Calculated properties

| Formula | Space group | System | Method | Result |
|---|---|---|---|---|
| silicon-I | - | zinc–bismuth complex (Zn$_{\mathrm{Si}}$–Bi$_{\mathrm{Si}}$) | r²SCAN | (1-/0) acceptor level above the valence band 0.16 eV |
| Al$_2$CaBa$_2$P$_4$ | C2/m, no. 12 | substitutional magnesium impurity at the aluminum site | r2SCAN+rVV10 with HSE06 band edges | (1-/0) acceptor level above the valence band 0.04 eV; (1-/0) acceptor level below the conduction band 0.97 eV |